| crystal | symmetry | method | result | experiment |
|---|---|---|---|---|
| CuAlSe2 (copper aluminum diselenide) | No. 84 | r²SCAN | mean linear thermal expansion coefficient at 300 K -3.502 10⁻⁶/K; thermal expansion coefficient across the c axis at 300 K -1.872 10⁻⁶/K; thermal expansion coefficient along the c axis at 300 K -6.761 10⁻⁶/K; mean Grüneisen parameter at 300 K -0.091; heat capacity at constant pressure at 300 K 91.72 J/(mol K); entropy at 298.15 K 149.64 J/(mol K) | - |
| GaP (gallium phosphide) | No. 136 | r²SCAN | mean linear thermal expansion coefficient at 300 K 4.643 10⁻⁶/K; mean Grüneisen parameter at 300 K 0.658; heat capacity at constant pressure at 300 K 43.78 J/(mol K); entropy at 298.15 K 52.40 J/(mol K) | GaP (F-43m): Grüneisen parameter = 0.76 (high-temperature value, thermal expansion), heat capacity = 44.4 J/(mol K) (298 K), standard entropy = 12.5 cal/(mol K) (298 K); GaP (zincblende, F-43m): linear thermal expansion coefficient = 5.3 10⁻⁶/K (300 K) |
| NaCl-type lanthanum monoselenide (LaSe) | - | PET-OMAD-S (machine-learned potential) | mean linear thermal expansion coefficient at 300 K 6.950 10⁻⁶/K; mean Grüneisen parameter at 300 K 1.208; heat capacity at constant pressure at 300 K 48.84 J/(mol K); entropy at 298.15 K 85.50 J/(mol K) | heat capacity = 11.757 cal/(mol K) (298 K), standard entropy = 19.4 cal/(mol K) (298 K) |
| Ge2O8SiSn | No. 71 | r²SCAN | mean linear thermal expansion coefficient at 300 K 5.844 10⁻⁶/K; mean Grüneisen parameter at 300 K 1.419; heat capacity at constant pressure at 300 K 202.3 J/(mol K); entropy at 298.15 K 161.5 J/(mol K) | - |